Computed values

Formula & Symmetry & System & Method & Remark & Result \\
\hline
S₂Se₂SiSr₂ & P2₁/m, monoclinic & free carriers (electrons) & r2SCAN with spin–orbit coupling & - & thermoelectric power (TEP) at 900 K with doping of 1e+18 per cubic centimetre -638 uV/K; thermoelectric power (TEP) at 900 K with doping of 1e+19 per cubic centimetre -440 uV/K; thermoelectric power (TEP) at 900 K with doping of 1e+20 per cubic centimetre -250 uV/K; thermoelectric power (TEP) at 900 K with doping of 1e+21 per cubic centimetre -101 uV/K \\
ordered Sr₀.₂₅Ca₀.₇₅HfO₃ & Pm, monoclinic & - & HSE & - & theoretical smallest direct band-gap energy E_g,dir 6.08 eV; theoretical band gap with SOC 6.01 eV \\
Ga₇N₃Sb₄ & R3, rhombohedral & - & AM05 & doubtful: it includes the strain energy of another functional's geometry & formation enthalpy -0.06 eV per atom \\
ordered NaAgCl₁.₅Br₀.₅ & P4/mmm, tetragonal & - & HSE & - & theoretical band gap 2.47 eV \\
Cu2Al & Cmc21 & - & PET-MAD-S 1.6 (machine-learned potential) & without LO-TO splitting & maximum zone-center phonon frequency (no LO-TO splitting) 345 1/cm \\
MnGe2Se4 & R-3m & - & r2SCAN+rVV10 & - & bulk modulus B 42 GPa \\
Co₂InSc₂ & P4/mbm, tetragonal & - & r²SCAN & - & volumetric mass density 6.17 g/cc; ΔE vs. competing phases 97 meV per atom; crystal binding energy relative to isolated atoms 4.28 eV per atom; DOS at the Fermi level 0.78 per eV per atom \\
BeCdTe₂ & Pmc2₁, orthorhombic & T = 300 K & r2SCAN+rVV10 & - & lattice thermal conductivity 7.0 W/m·K; isotopically pure κ_ph 7.2 W/m·K; polycrystalline lattice thermal conductivity (100 nm grain size) 3.4 W/m·K; lattice thermal diffusivity α_L 5.2 mm²/s; volumetric specific heat at constant volume 1.35 MJ/(m³ K); anharmonic phonon line width in % of frequency (heat-capacity-weighted average) 0.87 \\